formula, symmetry, functional, result
cubic I1 K2 O6 Y1, Fm-3m, DFT-PBEsol, cell volume V 553.8 Å³; number of atoms in the cell 40
tetragonal Ba2 Cu3 Mg1 Sn4, P-4m2, DFT-r2SCAN, conventional cell volume 247.3 Å³; number of formula units Z 1; volume per atom 24.73 Å³